1. LiTlCeSe3 (P21/m, monoclinic): r2SCAN+rVV10 Bader volume averaged over Li sites 3.6 Å3, Bader volume averaged over Tl sites 31.2 Å3, Bader volume averaged over Ce sites 19.7 Å3, Bader volume averaged over Se sites 36.8 Å3
2. Cs4RbCl5 (Immm): r2SCAN+rVV10 effective mass of electrons 0.43 mₑ
3. SrAl2Te4 (I422, tetragonal): r2SCAN and r2SCAN+rVV10 (remark: signs depend on the cell's orientation) lattice-mediated part of the Pockels coefficient r41 -0.11 pm/V
4. NbNiGa (F-43m, cubic): DFT-r2SCAN energy above the hull (EAH) 0.0 meV atom⁻¹, E_coh 5.08 eV atom⁻¹, density ρ 7.90 g/cm3